Computed values

## BiBr (bismuth monobromide) [C2/m]
r2SCAN+rVV10 results
static dielectric constant: 20.1